Simulation summary

Q: What does r2SCAN+rVV10 give for double perovskite Ca3WO6(010)/orthorhombic P(010), lattice match 2?
A: The work per unit area to separate the interface into two free surfaces is 0.565 J m⁻², the closest atomic contact across the interface is 1.71 Å and the interface dipole is -1.63 eV.